Simulation summary

DFT-r2SCAN run on DyAgGe (P-62m) finished: absorptive part of the interband relative permittivity at 3 eV = 22, absorptive part of the interband relative permittivity at 5 eV = 7.5